DFT results

At the r2SCAN shifted to the HSE06 gap level, ordered Ga0.25Al0.75As (P-43m) shows an absorption coefficient at 589 nm from direct transitions of 0.90 per μm and an ideal PCE at 0.5 μm absorber thickness (direct transitions only) of 16.2 %.
At the r2SCAN shifted to the HSE06 gap level, Zr3Ni3As4 (I-43d) shows an absorption coefficient at 589 nm from direct transitions of 63 per μm and an ideal PCE at 0.5 μm absorber thickness (direct transitions only) of 27.0 %.
According to r2SCAN+rVV10 shifted to the HSE06 gap, Cs8Au3Br4 (C2/m) has an absorption coefficient at 589 nm from direct transitions of 1.7 per μm.
At the r2SCAN shifted to the HSE06 gap level, HfOsBe4 (F-43m) shows an absorption coefficient at 589 nm from direct transitions of 22 per μm and an ideal PCE at 0.5 μm absorber thickness (direct transitions only) of 14.1 %.